Computed values

Q: What does r2SCAN give for GaSi3Sr2 (#69)?
A: The E_hull is 30 meV per atom, the cohesive energy (E_coh) is 3.86 eV atom⁻¹, the electronic DOS g(EF) is 0.44 per eV per atom, the bare Sommerfeld coefficient is 6.18 mJ/(mol K²) and the density ρ is 3.94 g/cm3.